First-principles data

MoZnGa₂ (space group No. 139) by DFT (r2SCAN) => ε_2^inter(3 eV) 21, ε_2^inter(5 eV) 25
TaNbPt₂ (space group No. 65) by DFT (r2SCAN) => ε_2^inter(3 eV) 14, ε_2^inter(5 eV) 12
Sr₆In₅Al (space group No. 65) by DFT (r2SCAN) => ε_2^inter(0.5 eV) 14, ε_2^inter(0.75 eV) 13, ε_2^inter(1 eV) 12, ε_2^inter(1.25 eV) 18, ε_2^inter(1.5 eV) 17, ε_2^inter(2 eV) 9.1
Tl₄As (space group No. 125) by r²SCAN+rVV10 => ε_2^inter(3 eV) 14, ε_2^inter(5 eV) 5.5
ScAuGe (space group No. 187) by DFT (r2SCAN) => ε_2^inter(3 eV) 19, ε_2^inter(5 eV) 8.5
Ba2PdAg3In4 (space group P-4m2) by DFT (r2SCAN) => ε_2^inter(3 eV) 4.6, ε_2^inter(5 eV) 4.3
LaYMg₂ (space group No. 123) by DFT (r2SCAN) => ε_2^inter(3 eV) 10, ε_2^inter(5 eV) 5.2
SrCu2GeSi (space group I4mm) by DFT (r2SCAN) => ε_2^inter(0.5 eV) 23, ε_2^inter(0.75 eV) 16, ε_2^inter(1 eV) 11, ε_2^inter(1.25 eV) 8.8, ε_2^inter(1.5 eV) 7.6, ε_2^inter(2 eV) 7.6
Sc₂Mo₄Si₅ (space group No. 72) by DFT (r2SCAN) => ε_2^inter(3 eV) 19, ε_2^inter(5 eV) 11
NbCo2Cu (space group P4/mmm) by DFT (r2SCAN) => ε_2^inter(0.5 eV) 36, ε_2^inter(0.75 eV) 33, ε_2^inter(1 eV) 38, ε_2^inter(1.25 eV) 45, ε_2^inter(1.5 eV) 49, ε_2^inter(2 eV) 50
Ca₄ZnIn₃ (space group No. 123) by DFT (r2SCAN) => ε_2^inter(0.5 eV) 45, ε_2^inter(0.75 eV) 13, ε_2^inter(1 eV) 9.6, ε_2^inter(1.25 eV) 15, ε_2^inter(1.5 eV) 14, ε_2^inter(2 eV) 11
Mg₂RhZn₆ (space group No. 164) by DFT (r2SCAN) => ε_2^inter(3 eV) 14, ε_2^inter(5 eV) 4.0